Simulation summary

Calculations on antifluorite dicalcium stannide with PBEsol yield a cell volume V of 416.9 Å³, a number of atoms in the cell of 12 and a volume per atom of 34.74 Å³.
With r²SCAN, we obtain for AlAuCaMg (space group #36) a conventional cell volume of 349.2 Å³ and a number of atoms in the cell of 16.
With r²SCAN, we obtain for B₄Ba₇S₁₃ (space group #15) a unit cell volume of 2518 Å³ and a number of formula units Z of 4.
With r²SCAN, we obtain for Mg4NiIn (space group P4/mmm) a unit cell volume of 117.2 Å³ and a number of atoms in the cell of 6.
Calculations on CdCs₂Ge (space group #63) with r²SCAN yield a unit cell volume of 665.9 Å³ and a number of atoms in the cell of 16.
With MACE-MPA-0 (machine-learned potential), we obtain for CGeSi₂ (space group #156) (remark: doubtful: it relaxed to a cell whose proportions differ from the given one's by over 8%) a unit cell volume of 58.63 Å³, a number of atoms in the cell of 4 and a volume per atom of 14.66 Å³.
Calculations on CoZnAs (space group P4/nmm) with r²SCAN yield a unit-cell volume of 84.66 Å³, a number of atoms in the cell of 6 and a volume per atom of 14.11 Å³.
Calculations on niobium monophosphide (space group #109) with PBEsol yield a unit cell volume (8 atoms) of 124.3 Å³.
With WC, we obtain for boron monophosphide (space group #166) a conventional cell volume (hexagonal axes) of 142.5 Å³ and a number of atoms in the cell of 12.
Calculations on Pd₅Ti₄Zr (space group #123) with r²SCAN yield a volume of the unit cell of 159.8 Å³, a number of formula units Z of 1 and a volume per atom of 15.98 Å³.
Calculations on TaW₃ (space group #71) with PBEsol yield a conventional cell volume (8 atoms) of 128.8 Å³.
Calculations on CaAu3Ga2 (space group P63/mmc) with r²SCAN yield a volume of the conventional unit cell of 232.7 Å³, a number of formula units Z of 2 and a volume per atom of 19.39 Å³.
With vdW-DF, we obtain for ReS₄Ti (space group #187) a volume of the unit cell of 121.3 Å³ and a number of atoms in the cell of 6.
Calculations on CrO₅P (space group #85) with SCAN yield a cell volume V (Z = 2) of 157.4 Å³.
Calculations on Ta8Fe (space group R-3) with r²SCAN yield a conventional cell volume (hexagonal axes, 27 atoms) of 466.6 Å³ and a volume per atom of 17.28 Å³.
With r2SCAN+D3(BJ)-ATM, we obtain for O₃P₄S₃ (space group #5) a unit cell volume (20 atoms) of 375.9 Å³ and a volume per atom of 18.79 Å³.